First-principles data

Formula, Space group, Method, Lowest zone-center optical phonon frequency (negative if imaginary) [cm-1]
InAl3P3Sb, P3m1, DFT-HSE06, 51.25
CaReF6, #148, DFT-PBEsol, 25.79
Na2SnSTe2, #156, PET-OMAD-S (machine-learned potential), 41.12
GaAlNP, R3m, DFT (LDA), 115.4